| crystal | theory | remark | result |
|---|---|---|---|
| BaLa gate on amorphous HfO$_{2}$ | r2SCAN | a learned potential made the glass; this method failed a lab check: effective work function on HfO₂ | effective work function 3.21 eV |
| LuZr gate on amorphous ZrO$_{2}$ | r2SCAN | a learned potential made the glass; this method failed a lab check: effective work function on HfO₂ | effective work function 3.636 eV |
| crystalline AgCu gate on amorphous HfO$_{2}$ | r2SCAN | a learned potential made the glass; this method failed its lab check | effective work function 4.134 eV |
| crystalline Zr3WC4 on amorphous ZrO2 with 2 O/nm² between them | r2SCAN | a learned potential made the glass; this method failed its lab check | effective work function 3.509 eV |
| ZrSi gate on amorphous HfO$_{2}$ | r2SCAN | a learned potential made the glass; this method failed a lab check: effective work function on HfO₂ | effective work function 3.682 eV |
| crystalline Cu$_{3}$Pd gate on amorphous Al$_{2}$O$_{3}$, with 7 interfacial O atoms per nm² | r2SCAN | a learned potential made the glass; this method failed its lab check | effective work function 6.447 eV |
| NiPb gate on amorphous ZrO$_{2}$ | r2SCAN | a learned potential made the glass; this method failed a lab check: effective work function on HfO₂ | effective work function 4.201 eV |
| crystalline Nb$_{3}$HfC$_{4}$ gate on amorphous HfSiO$_{4}$, with 4.5 interfacial O atoms per nm² | r2SCAN | a learned potential made the glass; this method failed its lab check | effective work function 4.209 eV |
| TaV gate on amorphous HfSiO$_{4}$ | r2SCAN | a learned potential made the glass; this method failed a lab check: effective work function on HfO₂ | effective work function 4.219 eV |
| crystalline Ti$_{3}$Rh gate on amorphous HfO$_{2}$, with 4.5 interfacial O atoms per nm² | r2SCAN | a learned potential made the glass; this method failed its lab check | effective work function 3.669 eV |
| W$_{3}$Al gate on amorphous Al$_{2}$O$_{3}$ | r2SCAN | a learned potential made the glass; this method failed a lab check: effective work function on HfO₂ | effective work function 3.82 eV |
| AlPt on amorphous SiO2 | r2SCAN | a learned potential made the glass | effective work function 3.94 eV; work function of the parted electrode 4.43 eV; unrelaxed work of separation 0.635 J/m² |
| crystalline W$_{3}$ScN$_{4}$ gate on amorphous ZrO$_{2}$, with 7 interfacial O atoms per nm² | r2SCAN | a learned potential made the glass; this method failed its lab check | effective work function 4.615 eV |
| BaGa gate on amorphous HfSiO$_{4}$ | r2SCAN | a learned potential made the glass; this method failed a lab check: effective work function on HfO₂ | effective work function 3.67 eV |
| Re3Pt on amorphous SiO2 | r2SCAN | a learned potential made the glass | effective work function 4.453 eV; work function of the parted electrode 4.779 eV; unrelaxed work of separation 0.744 J/m² |
| largely disordered Ti$_{3}$Cd gate on amorphous ZrO$_{2}$, with 7 interfacial O atoms per nm² | r2SCAN | a learned potential made the glass; this method failed its lab check | effective work function 3.459 eV |
| crystalline Cr$_{3}$Ir gate on amorphous Al$_{2}$O$_{3}$, with 2 interfacial O atoms per nm² | r2SCAN | a learned potential made the glass; this method failed its lab check | effective work function 4.688 eV |
| CaCd gate on amorphous SiO$_{2}$ | r2SCAN | a learned potential made the glass | effective work function 3.021 eV; work function of the parted electrode 2.726 eV |
| Au$_{3}$Ag gate on amorphous HfO$_{2}$ | r2SCAN | a learned potential made the glass; this method failed a lab check: effective work function on HfO₂ | effective work function 4.53 eV |